dysprosium tungstate (C2/c)
functional: r²SCAN
elastic constant C44: 38.7 GPa
elastic constant C55: 31.5 GPa
elastic constant C66: 44.8 GPa
elastic constant C15: 3.9 GPa
elastic constant C25: 6.8 GPa
elastic constant C35: -14.1 GPa

body-centered orthorhombic beryllium hydride
functional: r²SCAN
average net Bader charge per Be atom: 1.66 e
average net Bader charge per H atom: -0.83 e